Computed values

compound, symmetry, method, remark, result
tetragonal ZrNb2Mn, "P4/mmm, No. 123", r2SCAN, -, unit cell volume 69.39 Å³; number of formula units Z 1
monoclinic BaSrTi2O6, "Pm, No. 6", PBEsol+U, doubtful, conventional cell volume (10 atoms) 124.0 Å³; volume per atom 12.40 Å³